Computed values

Y<sub>2</sub>MgRh<sub>5</sub>Ge<sub>2</sub> [P4/mbm, tetragonal] by r2SCAN -> C<sub>abs</sub>/V of a small sphere in water (400–700 nm) 20 μm²/μm³, C<sub>abs</sub>/V of a small sphere in water (700–1350 nm) 4.9 μm²/μm³
Pt4CuAl3 [I4/mmm] by r2SCAN -> C<sub>abs</sub>/V of a small sphere in water (400–700 nm) 17 μm²/μm³, C<sub>abs</sub>/V of a small sphere in water (700–1350 nm) 5.7 μm²/μm³
Ca<sub>2</sub>RhPtZn [Imm2, orthorhombic] by r2SCAN -> C<sub>abs</sub>/V of a small sphere in water (400–700 nm) 19 μm²/μm³, C<sub>abs</sub>/V of a small sphere in water (700–1350 nm) 7.6 μm²/μm³
Y<sub>3</sub>Ru<sub>4</sub>Ga<sub>4</sub> [I-43m, cubic] by r2SCAN -> C<sub>abs</sub>/V of a small sphere in water (400–700 nm) 15 μm²/μm³, C<sub>abs</sub>/V of a small sphere in water (700–1350 nm) 5.7 μm²/μm³
ordered Ta<sub>0.5</sub>Nb<sub>0.5</sub>Zn [P4/mmm, tetragonal] by r2SCAN -> C<sub>abs</sub>/V of a small sphere in water (400–700 nm) 12 μm²/μm³, C<sub>abs</sub>/V of a small sphere in water (700–1350 nm) 6.1 μm²/μm³
SrSn<sub>2</sub> [Fd-3m, cubic] by r2SCAN -> C<sub>abs</sub>/V of a small sphere in water (400–700 nm) 27 μm²/μm³, C<sub>abs</sub>/V of a small sphere in water (700–1350 nm) 1.7 μm²/μm³
Ga<sub>4</sub>Al<sub>2</sub>Bi [C2/m, monoclinic] by r2SCAN -> C<sub>abs</sub>/V of a small sphere in water (400–700 nm) 4.2 μm²/μm³, C<sub>abs</sub>/V of a small sphere in water (700–1350 nm) 1.1 μm²/μm³
Sr2InBi4 [I4/mmm] by r2SCAN+rVV10 -> C<sub>abs</sub>/V of a small sphere in water (400–700 nm) 20 μm²/μm³, C<sub>abs</sub>/V of a small sphere in water (700–1350 nm) 2.9 μm²/μm³